DFT results

When CaLaO(BO3) (P-62c) is calculated with PBE0, the volume is 13.5 Å³/atom. When HfPtS4 (P2/m) (+1.6% biaxial strain in the (001) plane) is calculated with LDA (VWN) (remark: doubtful: the k-points may have missed a band edge, or a crossing of bands), the electron band mass is 0.44 m₀. We ran r2SCAN+rVV10 on Sr2ZnO2Br2 (I4/mmm) and found that its crystallographic density Dx is 5.25 g/cm³, its formation energy ΔEcp relative to the most competing phases is 5 meV per atom and its atomization energy per atom is 4.45 eV/atom. When ZnIn2Se4 (I-4) is calculated with DFT (LDA) (remark: doubtful: it includes the strain energy of another functional's geometry), the E_f is -0.55 eV/atom. When CeMg8Zr (P-6m2) is calculated with DFT-PBE, the crystallographic density Dx is 3.04 g/cm³, the formation energy ΔEcp relative to the most competing phases is 32 meV per atom, the atomization energy per atom is 2.24 eV/atom and the DOS(EF) is 0.72 per eV per atom. We ran WC on Rb4IF3 (Pm-3m) (remark: doubtful: it includes the strain energy of another functional's geometry) and found that its formation energy referenced to the Fm-3m phases of RbI and RbF is 255.6 meV per atom. We ran DFT-r2SCAN on CaLaRh2P2 (Imm2) and found that its net spin moment is 0.00 Bohr magnetons per atom. When Ni Σ5(100) twist GB + Bi is calculated with PBE, the EGB is 0.443 J m-2, the solute segregation energy is -1.28 eV per solute, the Rice–Wang embrittling potency is 1.77 eV per solute and the segregation energy of the most weakly bound solute is -1.28 eV.